DFT results

SrPt2SnSb (P21/m); r2SCAN; unit cell volume (Z = 2): 231.2 Å³
AlAcLi$_2$Se$_3$S (Cm); PBEsol; conventional cell volume (16 atoms): 359.2 Å³; volume per atom: 22.45 Å³
TiLi$_3$RbS$_4$ (P-43m); r2SCANh; unit-cell volume: 239.3 Å³; number of atoms in the cell: 9
Sn$_2$PtMg (P-3m1); r2SCAN; volume of the conventional unit cell (Z = 2): 196.2 Å³; volume per atom: 24.52 Å³
La2PtZnIn (P21/m); r2SCAN; unit-cell volume (10 atoms): 260.5 Å³
Y$_3$C (Immm); vdW-DF3-opt2; unit cell volume (Z = 2): 198.4 Å³; volume per atom: 24.80 Å³
LaLi$_5$Ge$_2$ (R-3m); r2SCAN+rVV10; unit cell volume (hexagonal axes): 472.3 Å³; number of atoms in the cell: 24
Al$_3$Ag$_5$ (P-1); r2SCAN; cell volume: 131.7 Å³; number of atoms in the cell: 8; volume per atom: 16.46 Å³
CSi$_3$ (Fmm2); PBE; unit cell volume (16 atoms): 251.7 Å³
TaB$_{12}$ (Fm-3m); PET-OMat-S (machine-learned potential); unit-cell volume: 394.2 Å³; number of formula units Z: 4
Rh$_6$Gd$_2$B (Fm-3m); r2SCAN; volume of the unit cell (Z = 4): 551.5 Å³
Mg14CuCoO16 (P4/mmm); PET-OMat-S (machine-learned potential); conventional cell volume: 309.6 Å³; number of atoms in the cell: 32
Pd8GaTe2 (C2/m); r2SCAN; unit-cell volume (Z = 2): 366.1 Å³; volume per atom: 16.64 Å³
CoRu$_4$Hf$_5$ (P4/mmm); HSE06; cell volume: 165.8 Å³; number of atoms in the cell: 10; volume per atom: 16.58 Å³
Cm$_2$RuSi$_3$ (Fmmm); r2SCAN; unit cell volume (48 atoms): 957.1 Å³; volume per atom: 19.94 Å³
HoB2 (P6/mmm); PBE+U; cell volume V (Z = 1): 35.81 Å³; volume per atom: 11.94 Å³